According to r²SCAN, Eu1 In4 Pt1 (No. 63) has a 44 component of the elastic stiffness tensor in Voigt notation of 27.1 GPa, a 55 component of the elastic stiffness tensor in Voigt notation of 48.6 GPa and a 66 component of the elastic stiffness tensor in Voigt notation of 29.7 GPa. According to r²SCAN, Ga2 Ge1 Si1 Sr3 (No. 44) has a 44 component of the elastic stiffness tensor in Voigt notation of 29.2 GPa, a 55 component of the elastic stiffness tensor in Voigt notation of 32.2 GPa and a 66 component of the elastic stiffness tensor in Voigt notation of 39.0 GPa. According to r²SCAN, O9 Se3 Zr1 (No. 9) has a 11 component of the elastic stiffness tensor in Voigt notation of 82.5 GPa, a 12 component of the elastic stiffness tensor in Voigt notation of 27.7 GPa, a 13 component of the elastic stiffness tensor in Voigt notation of 37.0 GPa, a 22 component of the elastic stiffness tensor in Voigt notation of 58.9 GPa, a 23 component of the elastic stiffness tensor in Voigt notation of 23.0 GPa and a 33 component of the elastic stiffness tensor in Voigt notation of 48.9 GPa. According to r²SCAN+rVV10, NiRhTe4 (C2/m) has a 11 component of the elastic stiffness tensor in Voigt notation of 62.2 GPa, a 12 component of the elastic stiffness tensor in Voigt notation of 43.2 GPa, a 13 component of the elastic stiffness tensor in Voigt notation of 37.6 GPa, a 22 component of the elastic stiffness tensor in Voigt notation of 126 GPa, a 23 component of the elastic stiffness tensor in Voigt notation of 41.9 GPa and a 33 component of the elastic stiffness tensor in Voigt notation of 117 GPa. According to r²SCAN+rVV10 and r²SCAN, Ba2YInS5 (Cmc21) has a 44 component of the elastic stiffness tensor in Voigt notation of 24.7 GPa, a 55 component of the elastic stiffness tensor in Voigt notation of 36.2 GPa and a 66 component of the elastic stiffness tensor in Voigt notation of 30.7 GPa. At the r²SCAN level, CuSe2 (Pnnm) shows a 11 component of the elastic stiffness tensor in Voigt notation of 133 GPa, a 12 component of the elastic stiffness tensor in Voigt notation of 65.0 GPa, a 13 component of the elastic stiffness tensor in Voigt notation of 47.6 GPa, a 22 component of the elastic stiffness tensor in Voigt notation of 94.7 GPa, a 23 component of the elastic stiffness tensor in Voigt notation of 53.8 GPa and a 33 component of the elastic stiffness tensor in Voigt notation of 101 GPa. According to r²SCAN+rVV10, Pd2 Te3 Ti1 (No. 11) has a 11 component of the elastic stiffness tensor in Voigt notation of 43.4 GPa, a 12 component of the elastic stiffness tensor in Voigt notation of 24.7 GPa, a 13 component of the elastic stiffness tensor in Voigt notation of 27.1 GPa, a 22 component of the elastic stiffness tensor in Voigt notation of 62.0 GPa, a 23 component of the elastic stiffness tensor in Voigt notation of 32.2 GPa and a 33 component of the elastic stiffness tensor in Voigt notation of 62.3 GPa. According to r²SCAN+U+rVV10, Fe1 H4 K1 O14 P4 (No. 2) has a 45 component of the elastic stiffness tensor in Voigt notation of -13.4 GPa, a 46 component of the elastic stiffness tensor in Voigt notation of 8.5 GPa and a 56 component of the elastic stiffness tensor in Voigt notation of 7.8 GPa. At the r²SCAN level, Al1 Au3 (No. 71) shows a 44 component of the elastic stiffness tensor in Voigt notation of 21.6 GPa, a 55 component of the elastic stiffness tensor in Voigt notation of 44.3 GPa and a 66 component of the elastic stiffness tensor in Voigt notation of 59.3 GPa. According to r²SCAN+rVV10, C4H8AgNO2S (No. 19) has a 11 component of the elastic stiffness tensor in Voigt notation of 48.5 GPa, a 12 component of the elastic stiffness tensor in Voigt notation of 35.0 GPa, a 13 component of the elastic stiffness tensor in Voigt notation of 9.9 GPa, a 22 component of the elastic stiffness tensor in Voigt notation of 51.9 GPa, a 23 component of the elastic stiffness tensor in Voigt notation of 17.0 GPa and a 33 component of the elastic stiffness tensor in Voigt notation of 19.6 GPa. According to r²SCAN, In3 Ni2 Sr3 (No. 12) has a 44 component of the elastic stiffness tensor in Voigt notation of 27.4 GPa, a 55 component of the elastic stiffness tensor in Voigt notation of 10.9 GPa, a 66 component of the elastic stiffness tensor in Voigt notation of 39.4 GPa, a 15 component of the elastic stiffness tensor in Voigt notation of 4.9 GPa, a 25 component of the elastic stiffness tensor in Voigt notation of -1.1 GPa and a 35 component of the elastic stiffness tensor in Voigt notation of -2.9 GPa. According to r²SCAN, Al2 Nb1 Sc1 (No. 123) has a 11 component of the elastic stiffness tensor in Voigt notation of 164 GPa, a 12 component of the elastic stiffness tensor in Voigt notation of 88.0 GPa, a 13 component of the elastic stiffness tensor in Voigt notation of 94.9 GPa, a 33 component of the elastic stiffness tensor in Voigt notation of 135 GPa, a 44 component of the elastic stiffness tensor in Voigt notation of 109 GPa and a 66 component of the elastic stiffness tensor in Voigt notation of 65.0 GPa.